Calculated properties

* ordered SnSe0.25S0.75 in Pm: rev-vdW-DF2 mean interlayer d-spacing 11.38 Å